Computed values

Calculations on Ti4Mo3Pt [Pmmm] with MACE-MPA-0 (machine-learned potential) yield an energy of formation of -0.4 eV per atom.

Calculations on Sc2PtO2 [I4/mmm] with PBEsol yield an energy of formation of -2.5 eV per atom.

Calculations on Mg2CdO3 [P-3m1] with r2SCAN yield an energy of formation of -2.4 eV per atom.

Calculations on NiVTeS3 [P4mm] with r²SCAN+rVV10 yield an energy of formation of -0.4 eV per atom.